- Li2BiNbO6 [R-3]: CHGNet 0.3.0 (machine-learned potential) unit cell volume (hexagonal axes) 354.8 Å³, number of atoms in the cell 30
- rhombohedral Mn₄CoTe₆ [R3̄]: r²SCAN (remark: doubtful) unit cell volume (hexagonal axes, 33 atoms) 817.4 Å³
- tetragonal NaAg₃Cl₃Br [P4/mmm]: PET-MAD-S 1.6 (machine-learned potential) unit cell volume 179.8 Å³, number of atoms in the cell 8
- Mg2CaBN3 [P63/mmc]: SOGGA conventional cell volume 198.0 Å³, number of formula units Z 2, volume per atom 14.14 Å³